Calculated properties

crystal, space group, case, method, volume [Å³/atom]
Sc3Ni2Cu, P-3m1, -0.8% biaxial strain in the (0001) plane, HISS, 16.1
Mn3AlB4, Pmmm, "biaxial ε∥ = +1%, (001) plane", DFT (PBEsol), 8.4
MgHgS2, P3m1, at 2 GPa, DFT (PBEsol), 23.3
ordered Zr0.5Ti0.5Zn3, P-6m2, -, r2SCAN meta-GGA, 15.3